NbTa in P4/nmm, no. 129; PET-OMAD-S (machine-learned potential); cell volume (8 atoms): 140.8 Å³; volume per atom: 17.60 Å³
NiIr2W3 in P4/mmm, no. 123; MS-B86bl; cell volume (Z = 1): 85.19 Å³
Mn4Sb2AsP in P-3m1, no. 164; r²SCAN; cell volume: 143.1 Å³; number of formula units Z: 1; volume per atom: 17.89 Å³
ZnHg2SeTe2 in Imm2, no. 44; PBEsol; cell volume: 362.1 Å³; number of formula units Z: 2; volume per atom: 30.17 Å³
SrTlI3 in Cmcm, no. 63; r2SCAN+rVV10; cell volume: 842.2 Å³; number of atoms in the cell: 20
In2NS in R-3m, no. 166; PET-OMat-S (machine-learned potential); cell volume (hexagonal axes): 209.8 Å³; number of atoms in the cell: 12
VGe2 in P6_222, no. 180; PBEsol; cell volume (9 atoms): 127.9 Å³
Rh8Fe2ScZrMg4 in I4/mmm, no. 139; PBEsol; cell volume (Z = 2): 469.5 Å³; volume per atom: 14.67 Å³
Mg2ZrSn in P4/nmm; r²SCAN; cell volume (8 atoms): 183.9 Å³
Ni2Co in Immm, no. 71; r²SCAN; cell volume: 63.24 Å³; number of atoms in the cell: 6
InCuSeS in I2_12_12_1, no. 24; r²SCAN; cell volume (16 atoms): 365.3 Å³
InMg2AgO4 in I-42m, no. 121; SevenNet-0+D3(BJ) (machine-learned potential); cell volume (16 atoms): 224.9 Å³
Al2GaAu7 in C2/c, no. 15; r²SCAN; cell volume (40 atoms): 698.0 Å³
MgTe in P6_3mc, no. 186; PBE; cell volume: 275.6 Å³; number of atoms in the cell: 8
CuSrLiCl3F3 in P1, no. 1; r²SCAN (remark: not the ground state); cell volume (9 atoms): 156.4 Å³
BiO2 in C2/c, no. 15; PBE; cell volume (24 atoms): 378.2 Å³; volume per atom: 15.76 Å³